Simulation summary

Task: estimate the r2SCAN result for monoclinic gallium antimonate (GaSbO4) (space group P2_1/c).
Answer: total spin moment 0.00 μB per formula unit

Q: What does r2SCANh give for triclinic Ag16GeS24Si7 (space group P1)?
A: The total spin moment is 0.00 μB per formula unit.

Task: estimate the LDA result for orthorhombic Co3Cr (space group Pmmn).
Answer: total spin moment 0.90 μB per formula unit

Q: What does PBE give for ZnMn2Se4 (space group Fd-3m)?
A: The total spin moment is 7.92 μB per formula unit.

Task: estimate the HSE06 result for tetragonal BBa2Be2C6CsO18 (space group I-42d).
Answer: total spin moment 0.00 μB per formula unit

Task: estimate the PBEsol result for rhombohedral FeMnO6Ti2 (space group R3).
Answer: total spin moment 1.0 μB per formula unit

Q: What does r2SCAN give for orthorhombic BaIn2O4 (space group Pnma)?
A: The total spin moment is 0.00 μB per formula unit.

Q: What does PBEsol give for rhombohedral Ca3Co2O6 (space group R-3c) (remark: another spin order may be lower)?
A: The total spin moment is 4.00 μB per formula unit.